Calculated properties

formula	symmetry	functional	remark	result
CoAgCu4	P4mm	WC	another spin order may be lower	total spin moment 1.69 μB/formula unit
cubic Rb3Hg4F12	No. 229	r²SCAN	-	magnetic moment 0.00 μB per formula unit
monoclinic TlCr3O8	No. 12	r²SCAN+rVV10	-	net magnetic moment 0.00 μB/formula unit
hexagonal Hf4Zr6Ga3Sb3	No. 189	r²SCAN	-	total magnetic moment 0.00 μB per formula unit
tetragonal Ba4Co2Se4I5	No. 87	r²SCAN+rVV10	-	net magnetic moment 1.00 μB/formula unit
monoclinic Na3Mn2SbO6	No. 12	r²SCAN	-	magnetic moment 0.00 μB/formula unit
NiFeGaO4	Imma	r²SCAN+U	-	total magnetic moment per formula unit 3.00 μB
monoclinic V3O2Te4	No. 12	r²SCAN+rVV10	the magnetic order is undecided	net moment per formula unit 5.36 μB
alpha-lithium oxide	-	r²SCAN0	-	total spin moment 0.00 μB/formula unit
triclinic BaZnRuO5	No. 2	r²SCAN	-	magnetic moment 2.0 μB per formula unit
monoclinic lutetium hafnate	No. 12	r²SCAN	-	total magnetic moment per formula unit 0.00 μB
Ti2MoCr	Fm-3m	GGA-PBEsol	not the ground state; doubtful: two programs disagree under PBEsol	total spin moment 2.04 μB per formula unit
Si5Se2S8	Ibam	r²SCAN+rVV10	-	magnetic moment per formula unit 0.00 μB
cubic Co2NbSn	-	r²SCAN	-	magnetic moment 2.99 μB/formula unit
tetragonal (NH4)8(TeBr5F)(TeBr6)3	No. 99	HSE06+D3	-	magnetic moment 0.00 μB per formula unit
Sr2Ir3Pt3B4	P6/mmm	r²SCAN	-	total magnetic moment 0.00 μB/formula unit